{"formula": "cubic MgO(100) on cubic NaBr(100)", "xc": "r2SCAN+rVV10", "work of separation [J/m²]": 0.260, "shortest distance across [Å]": 3.16, "interface dipole [eV]": 0.459}
{"formula": "alpha-SnO", "sg": "P4/nmm, #129", "case": "indium incorporated on the tin sublattice, in the growth that favours it most", "xc": "r2SCAN+rVV10 with HSE06 band edges", "formation energy with Fermi level at valence band top (charge 0) [eV]": 0.54, "formation energy with Fermi level at valence band top (charge -1) [eV]": 0.65}
{"formula": "Au1 Te3 Y4", "sg": "Cmmm, #65", "xc": "r2SCAN+rVV10", "electrons per atom (filled shells, Te 5p)": 4.6, "band centre from the Fermi level (filled shells, Te 5p) [eV]": -4.07}
{"formula": "Ge1 Sc1 Y1", "sg": "I4/mmm, #139", "xc": "DFT-r2SCAN", "shear modulus [GPa]": 54.4, "Young's modulus [GPa]": 132, "Poisson ratio": 0.21, "density [g/cm³]": 4.91, "hydrostatic bulk modulus [GPa]": 75.9, "universal anisotropy index": 0.17}
{"formula": "Ag1 Cu1 Se4 Sn1 Zn1", "sg": "I-4, #82", "case": "praseodymium incorporated on the silver sublattice", "xc": "r2SCAN+rVV10 with HSE06 band edges", "remark": "further charges may be stable", "unpaired electrons outside 4f shells (charge +2)": 0.00, "unpaired electrons outside 4f shells (charge +1)": 1, "unpaired electrons outside 4f shells (charge 0)": 0.00}
{"formula": "ordered TaW0.5Mo1.5", "sg": "Cmmm, #65", "xc": "DFT-r2SCAN", "states at Fermi level with spin-orbit coupling [per eV per atom]": 0.45}
{"formula": "Ba6 N2 Rh1", "sg": "C2/m, #12", "xc": "r2SCAN+rVV10", "field gradient Vzz (Rh) [×10²¹ V/m²]": 3.26, "field gradient's asymmetry (Rh)": 0.85, "field gradient Vzz (N) [×10²¹ V/m²]": -0.61, "field gradient's asymmetry (N)": 0.22, "quadrupole coupling size (N) [MHz]": 0.301, "highest NQR line (N) [MHz]": 0.242}
{"formula": "ordered AgIn0.5Ga0.5TeSe", "sg": "C2, #5", "case": "temperature: 900, bands: hse06, carriers: holes, doping: 19", "xc": "strained cells' levels (r2SCAN, without spin-orbit coupling)", "holes' deformation potential [eV]": 2.5}